First-principles data

ordered CdSn0.5Ge0.5P2 (No. 82) | HSE06 + spin-orbit coupling | undoped conductivity over relaxation time (900 K) 0.00058 ×10¹⁸ per Ω m s
ScPSe2S2 (No. 2) | r2SCAN + spin-orbit coupling | undoped conductivity over relaxation time (900 K) 0.00062 ×10¹⁸ per Ω m s
NbSr2O3N (No. 63) | r2SCAN + spin-orbit coupling (remark: The undoped crystal's own electrons and holes change the coefficient by 10 μV/K or more up to 10¹⁸ per cm³ at 900 K, and the second set's often at heavier doping and lower temperature too. Those values hang on the gap, and on giving electrons and holes the same relaxation time. r2SCAN usually makes a gap too narrow. HSE06 gives these bands a gap of 1.52 eV) | undoped conductivity over relaxation time (600 K) 0.0011 ×10¹⁸ per Ω m s | undoped conductivity over relaxation time (900 K) 0.038 ×10¹⁸ per Ω m s
BiAuOS (C2/m) | HSE06 + spin-orbit coupling | undoped conductivity over relaxation time (best conducting, 300 K) 1.4 ×10¹⁸ per Ω m s | undoped conductivity over relaxation time (best conducting, 600 K) 4.6 ×10¹⁸ per Ω m s | undoped conductivity over relaxation time (best conducting, 900 K) 8.6 ×10¹⁸ per Ω m s | undoped conductivity over relaxation time (second, 300 K) 0.63 ×10¹⁸ per Ω m s | undoped conductivity over relaxation time (second, 600 K) 2.4 ×10¹⁸ per Ω m s | undoped conductivity over relaxation time (second, 900 K) 4.8 ×10¹⁸ per Ω m s
LaTe3 (No. 63) | r2SCAN + spin-orbit coupling (remark: The undoped crystal's own electrons and holes change the coefficient by 10 μV/K or more up to 10²¹ per cm³ at 300 K, up to 10²¹ at 600 K and up to 10²¹ at 900 K, and the second set's often at heavier doping and lower temperature too. Those values, of which some even have their sign reversed, hang on the overlap, and on giving electrons and holes the same relaxation time. r2SCAN can close a real gap. HSE06 gives these bands no gap) | undoped conductivity over relaxation time (c, 300 K) 950 ×10¹⁸ per Ω m s | undoped conductivity over relaxation time (c, 600 K) 950 ×10¹⁸ per Ω m s | undoped conductivity over relaxation time (c, 900 K) 950 ×10¹⁸ per Ω m s
AlCuTeS (No. 24) | r2SCAN + spin-orbit coupling (remark: The undoped crystal's own electrons and holes change the coefficient by 10 μV/K or more up to 10¹⁸ per cm³ at 900 K, and the second set's often at heavier doping and lower temperature too. Those values hang on the gap, and on giving electrons and holes the same relaxation time. r2SCAN usually makes a gap too narrow. HSE06 gives these bands a gap of 1.65 eV) | undoped conductivity over relaxation time (600 K) 8.9e-05 ×10¹⁸ per Ω m s | undoped conductivity over relaxation time (900 K) 0.0073 ×10¹⁸ per Ω m s
PtGeS (No. 29) | HSE06 + spin-orbit coupling | undoped conductivity over relaxation time (900 K) 0.0022 ×10¹⁸ per Ω m s
Cu2SiSe3 (Cmc21) | HSE06 + spin-orbit coupling | undoped conductivity over relaxation time (900 K) 0.00026 ×10¹⁸ per Ω m s
HgCd3O4 (Pmn21) | r2SCAN + spin-orbit coupling (remark: The undoped crystal's own electrons and holes change the coefficient by 10 μV/K or more up to 10²⁰ per cm³ at 300 K, up to 10²⁰ at 600 K and up to 10²¹ at 900 K, and the second set's often at heavier doping and lower temperature too. Those values, of which some even have their sign reversed, hang on the gap, and on giving electrons and holes the same relaxation time. r2SCAN usually makes a gap too narrow. HSE06 gives these bands a gap of 0.56 eV) | undoped conductivity over relaxation time (a, 300 K) 1.3 ×10¹⁸ per Ω m s | undoped conductivity over relaxation time (a, 600 K) 3.6 ×10¹⁸ per Ω m s | undoped conductivity over relaxation time (a, 900 K) 6.1 ×10¹⁸ per Ω m s | undoped conductivity over relaxation time (b, 300 K) 1.3 ×10¹⁸ per Ω m s | undoped conductivity over relaxation time (b, 600 K) 3.5 ×10¹⁸ per Ω m s | undoped conductivity over relaxation time (b, 900 K) 6.0 ×10¹⁸ per Ω m s
Cs2S3 (No. 36) | r2SCAN + spin-orbit coupling (remark: The undoped crystal's own electrons and holes change the coefficient by 10 μV/K or more up to 10¹⁸ per cm³ at 900 K, and the second set's often at heavier doping and lower temperature too. Those values hang on the gap, and on giving electrons and holes the same relaxation time. r2SCAN usually makes a gap too narrow. HSE06 gives these bands a gap of 2.41 eV; The holes are so heavy that they may hop rather than move in bands, which the calculation assumes) | undoped conductivity over relaxation time (900 K) 0.00053 ×10¹⁸ per Ω m s
ordered ZnTe0.125Se0.875 (No. 216) | r2SCAN + spin-orbit coupling | undoped conductivity over relaxation time (900 K) 0.00063 ×10¹⁸ per Ω m s
MgZn4Te5 (P3m1) | r2SCAN + spin-orbit coupling | undoped conductivity over relaxation time (900 K) 0.00015 ×10¹⁸ per Ω m s
Sr2Mg2As3 (C2/m) | HSE06 + spin-orbit coupling | undoped conductivity over relaxation time (best conducting, 600 K) 0.00095 ×10¹⁸ per Ω m s | undoped conductivity over relaxation time (best conducting, 900 K) 0.039 ×10¹⁸ per Ω m s | undoped conductivity over relaxation time (second, 600 K) 0.00044 ×10¹⁸ per Ω m s | undoped conductivity over relaxation time (second, 900 K) 0.016 ×10¹⁸ per Ω m s | undoped conductivity over relaxation time (third, 600 K) 9.4e-05 ×10¹⁸ per Ω m s | undoped conductivity over relaxation time (third, 900 K) 0.0033 ×10¹⁸ per Ω m s
β-SnSe (No. 63) | HSE06 + spin-orbit coupling | undoped conductivity over relaxation time (a, 300 K) 0.00019 ×10¹⁸ per Ω m s | undoped conductivity over relaxation time (a, 600 K) 0.044 ×10¹⁸ per Ω m s | undoped conductivity over relaxation time (a, 900 K) 0.37 ×10¹⁸ per Ω m s | undoped conductivity over relaxation time (b, 300 K) 0.00035 ×10¹⁸ per Ω m s | undoped conductivity over relaxation time (b, 600 K) 0.081 ×10¹⁸ per Ω m s | undoped conductivity over relaxation time (b, 900 K) 0.71 ×10¹⁸ per Ω m s
Pd2BaSe4 (No. 11) | r2SCAN + spin-orbit coupling (remark: The undoped crystal's own electrons and holes change the coefficient by 10 μV/K or more up to 10¹⁸ per cm³ at 600 K and up to 10¹⁹ at 900 K, and the second set's often at heavier doping and lower temperature too. Those values, of which some even have their sign reversed, hang on the gap, and on giving electrons and holes the same relaxation time. r2SCAN usually makes a gap too narrow. HSE06 gives these bands a gap of 1.09 eV) | undoped conductivity over relaxation time (best conducting, 600 K) 0.017 ×10¹⁸ per Ω m s | undoped conductivity over relaxation time (best conducting, 900 K) 0.26 ×10¹⁸ per Ω m s | undoped conductivity over relaxation time (second, 600 K) 0.0081 ×10¹⁸ per Ω m s | undoped conductivity over relaxation time (second, 900 K) 0.13 ×10¹⁸ per Ω m s | undoped conductivity over relaxation time (third, 600 K) 0.0077 ×10¹⁸ per Ω m s | undoped conductivity over relaxation time (third, 900 K) 0.12 ×10¹⁸ per Ω m s
Ca5As3F (No. 140) | HSE06 + spin-orbit coupling | undoped conductivity over relaxation time (900 K) 0.00067 ×10¹⁸ per Ω m s